Simulation summary

When Bi3Pb5Te10 (space group #164) is calculated with r2SCAN, the magnetic moment per formula unit is 0.00 μB.